Simulation summary

DFT (r2SCAN) gives usovite (Ba2CaMgAl2F14) a unit-cell volume (Z = 4) of 1028 Å³. DFT (LDA) gives h-ScN (P63/mmc) a unit cell volume (4 atoms) of 51.22 Å³ and a volume per atom of 12.80 Å³.